DFT results

Within PET-MAD, harmonic, at constant volume, on a structure that the potential relaxed and DFT didn't, AuScO (P4/nmm) is found to have a harmonic vibrational heat capacity at T = 298 K using a machine-learning force field (MLFF) of 64.2 J/(mol K).

Nb2RuCo (P4/mmm) was studied in PBEsol+DMFT, where its electronic heat capacity coefficient equals 15.660 mJ/(mol K²).

Within PBEsol+DMFT, Ir₇Co (I4/mmm) is found to have an electronic heat capacity coefficient of 30.480 mJ/(mol K²).

A (110)-cut slab of Zr₃Fe₂Rh (about 9 Å thick ({110} on the underlying cubic axes), with Ru for the outermost Fe) was studied in PBEsol+DMFT, where its electronic heat capacity coefficient equals 12.108 mJ/(mol K²).

Within PBEsol+DMFT, a (100) film of Co3Pt4Ni2 (about 8 Å thick (on the ordered crystal's own axes)) is found to have an electronic heat capacity coefficient of 200.70 mJ/(mol K²).

TiV₂S₄ (C2/m) was studied in r2SCAN, where its E_hull equals 33 meV/atom, its cohesive energy equals 5.09 eV/atom, its density of states at the Fermi energy equals 0.20 per eV per atom, its Sommerfeld parameter γ from the bare DOS at EF equals 3.36 mJ/(mol K²) and its calculated density equals 3.86 g cm⁻³.

trirutile-type Li₂TiF₆ was studied in r2SCAN, where its isochoric heat capacity CV at T = 50 K equals 24.3 J/(mol K), its isochoric heat capacity CV at T = 100 K equals 77.4 J/(mol K), its isochoric heat capacity CV at T = 200 K equals 149.4 J/(mol K), its isochoric heat capacity CV at T = 298 K equals 181.8 J/(mol K), its isochoric heat capacity CV at T = 600 K equals 211.5 J/(mol K) and its isochoric heat capacity CV at T = 1000 K equals 219.6 J/(mol K).

Mg₂Pt₂In (C2/c) was studied in r2SCAN, where its E_hull equals 86 meV/atom, its cohesive energy equals 4.13 eV/atom, its density of states at the Fermi energy equals 0.26 per eV per atom, its Sommerfeld parameter γ from the bare DOS at EF equals 3.00 mJ/(mol K²), its calculated density equals 9.92 g cm⁻³ and its formation energy E_f calculated with spin–orbit coupling (SOC) equals -0.667 eV/atom.